Task: estimate the DFT-PBEsol result for antifluorite Li₂O.
Answer: conventional cell volume (12 atoms) 96.00 Å³

Task: estimate the DFT (r2SCAN) result for Sc₄Si₃ (space group P-31m, No. 162).
Answer: cell volume 666.4 Å³ and number of formula units Z 5

Q: What does DFT (r2SCAN) give for ScNiBN (space group P4/nmm, No. 129)?
A: The unit cell volume (8 atoms) is 80.24 Å³.

Task: estimate the MS-B86bl result for RuCuGa2 (space group Fm-3m).
Answer: cell volume 214.0 Å³ and number of formula units Z 4